DFT results

CaGaGe (Imm2)
functional: DFT-r2SCAN
C_abs/V of a small sphere in water (400–700 nm): 13 μm²/μm³
C_abs/V of a small sphere in water (700–1350 nm): 5.4 μm²/μm³

TiPt2S2Se4 (No. 164), +2% biaxial strain in (0001), no Poisson relaxation
functional: rev-vdW-DF2
density of states within about 0.2 eV of the Fermi energy: 0.411 states/eV per atom
ΔE vs. the undeformed cell: 8.813 meV/atom
average in-plane normal stress (+ tensile, − compressive): 3.456 GPa

TaCoGe (F-43m), temperature: 300, bands: hse06, carriers: holes, doping: 19
functional: phonons at Γ and the response to a field (r²SCAN)
DC dielectric constant specified in the AMSET settings: 27.5
effective POP energy: 42 meV

hexagonal zinc telluride (No. 186), Te antisite on the Zn site (TeZn)
functional: r²SCAN+rVV10 with HSE06 band edges
trap level Et − Ev (-2/-1): 1.51 eV
trap depth Ec − Et (-2/-1): 0.84 eV

plutonium(III) fluoride (No. 194)
functional: DFT-HSE06
highest spin moment of any atom: 4.455 μB

C10H11Cl4CuN3 (No. 2)
functional: r²SCAN+rVV10 shifted to the HSE06 gap
long-wavelength limit of the optical refractive index n∞: 1.81
optical dielectric constant: 3.27
refractive index n (λ = 589 nm): 1.87
birefringence Δn at long wavelengths: 0.359
optical anisotropy Δn (589 nm): 0.421
photon energy at which the direct absorption coefficient reaches 1 μm⁻¹: 2.75 eV

CsScGe2Br8 (No. 147)
functional: r²SCAN + SOC
spin-splitting energy ΔE (VB): 0.00 meV
k-linear spin-splitting coefficient of the valence band: 0.00 eV Å
SOC-induced conduction-band spin splitting: 0.00 meV
CB spin-splitting coefficient α: 0.00 eV Å

triniobium octachloride (No. 164)
functional: r²SCAN+rVV10
highest phonon frequency ω_max: 405 cm-1
average phonon wavenumber: 219 cm-1
equivalent Debye temperature for the first phonon frequency moment: 420 K
widest phononic band gap: 16 cm-1
vibrational zero-point energy: 40.7 meV/atom
specific isochoric heat capacity cv at T = 298 K: 0.440 J g⁻¹ K⁻¹